First-principles data

PET-OMat-S (machine-learned potential) run on Ca2Pd4AgSb3 (space group P-4m2) finished: volume = 22 Å³ per atom
rev-vdW-DF2 run on MnSnS4 (space group P2/m), spin-unpolarized finished: computed band gap = 0.0 eV
r²SCAN run on BaSiO3 (space group P212121) (remark: signs depend on the cell's orientation) finished: piezoelectric strain coefficient (d14) = 2.0 pC/N, piezoelectric strain coefficient (d25) = -0.8 pC/N, piezoelectric strain coefficient (d36) = 7.4 pC/N
PET-OMat-S (machine-learned potential) run on NbSn2S6 (space group R-3) (remark: doubtful: it includes the strain energy of another functional's geometry) finished: formation energy = -0.5 eV per atom
r2SCAN+U and HSE06 run on AgV(SO4)2 (space group R-3) finished: electronic permittivity = 3.14, ionic permittivity = 10.9, refractive index = 1.77, birefringence = 0.027, reflectance below the gap = 0.078, electronic polarisability = 14.1 Å³ per formula unit
r2SCAN shifted to the HSE06 gap run on Ca2ZnN2 (space group C2/m) finished: refractive index at 589 nm (along b) = 2.34, refractive index at 589 nm (at 10° from a) = 2.46, refractive index at 589 nm (at 43° from c) = 3.21
r2SCAN+rVV10 run on Ba3NbP3O (space group Pnma) finished: electrons per atom (filled shells, Ba 5p) = 6.0, band centre from the valence band top (filled shells, Ba 5p) = -12.68 eV, electrons per atom (filled shells, Nb 4d) = 3.7, band centre from the valence band top (filled shells, Nb 4d) = -2.60 eV, electrons per atom (filled shells, P 3p) = 4.4, band centre from the valence band top (filled shells, P 3p) = -1.26 eV
r²SCAN run on SnTe3 (space group P4/mmm) finished: lattice constant a = 4.477 Å, lattice constant c = 6.454 Å, density = 6.437 g/cm³, mean distance to the nearest neighbour = 3.166 Å
r²SCAN run on Rb2Hf3OF12 (space group R-3m) finished: energy above hull = 0.0 meV/atom, cohesive energy = 5.80 eV/atom, density = 6.20 g/cm³, formation energy with spin-orbit coupling = -3.909 eV/atom
r²SCAN run on YSc2Zr2 (space group P4/mbm) finished: width of hyperbolic range = 0.00 eV, mean interband ε2 from 800 to 2500 nm = 32
r²SCAN run on TaCo4Zn3 (space group I4/mmm) finished: largest spin moment within a sphere = 1.25 μB, best other order less best altermagnet = -54 meV per magnetic atom
r²SCAN run on petedunnite (CaZnSi2O6) (space group C2/c), (2 2 -1) slab finished: surface energy = 1.1 J/m²
r2SCAN+rVV10 run on BaSi2S5 (space group Fd-3m) finished: electron effective mass = 0.51 electron masses
HSE06 run on CdTe, complex formed by a phosphorus substitutional on tellurium and a tellurium vacancy defect finished: binding energy (positive if they attract) (Fermi level at mid-gap) = 0.63 eV, binding energy (positive if they attract) (between neutral defects) = 1.38 eV
r2SCAN with HSE06 band edges run on Hf3Re on amorphous Al2O3 (remark: a learned potential made the glass; doubtful) finished: hole barrier = 4.723 eV
r2SCAN shifted to the HSE06 gap run on RbK3(TeO3)2 (space group P-3) finished: onset of direct absorption at 1 per μm = 4.93 eV, computed onset above band gap = 0.20 eV, onset of direct absorption at 10 per μm = 5.11 eV, direct absorption at 589 nm = 0.00 per μm, efficiency of an ideal solar cell 0.5 μm thick by direct absorption = 0.0 %